Computed values

When trigonal Br3 H3 Pt1 Rb2 in P31m, trigonal is calculated with r2SCAN+rVV10, the volume is 23.8 Å³ per atom. We ran DFT-HSE06 on tetragonal Al2 Te5 in I4/m, tetragonal and found that its calculated band gap is 1.79 eV. We ran DFT-HSE06 on hexagonal Na1 P1 Sn1 in P63mc, hexagonal and found that its calculated least direct gap is 1.79 eV and its density is 3.74 g/cm³. When tetragonal Ga2 N4 Sc1 Y1 in P4mm, tetragonal is calculated with DFT-r2SCAN, the calculated band gap is 0.91 eV. We ran DFT-PBEsol on thallium indium sulfide-II (remark: without LO-TO splitting) and found that its top optical phonon is 268 cm⁻¹. We ran r2SCAN+rVV10 on monoclinic Br1 Cl3 O2 W2 in Cm, monoclinic and found that its exfoliation energy is 16.0 meV/Å². When infinite-layer NdNiO2 is calculated with r2SCAN+U, the energy of formation is -2.37 eV per atom. We ran r2SCAN+rVV10 on trigonal O1 Se3 Zr2 in P-3m1, trigonal and found that its density is 5.50 g/cm³, its energy above competing phases is 37 meV/atom and its cohesive energy is 5.91 eV/atom. We ran DFT-r2SCAN on tetragonal Cd1 F6 K2 Mg1 in P4/mmm, tetragonal and found that its net moment is 0.00 μB per atom. We ran linear response in PBEsol on rhombohedral Ac2 Cu2 Se1 in R-3m, rhombohedral and found that its electron-phonon coupling λ is 0.44. When trigonal Al1 Ga1 P2 in P3m1, trigonal is calculated with DFT-PBEsol, the lowest optical phonon at the zone centre (negative if imaginary) is 88.54 cm⁻¹, the mean lattice thermal conductivity at 300 K is 49.37 W/(m K), the lattice thermal conductivity across the c axis at 300 K is 53.50 W/(m K), the lattice thermal conductivity along the c axis at 300 K is 41.10 W/(m K) and the mean lattice thermal conductivity at 300 K with a single isotope of each element is 50.49 W/(m K). We ran r2SCAN+rVV10 on cubic perovskite strontium metagermanate and found that its energy of formation is -2.53 eV per atom.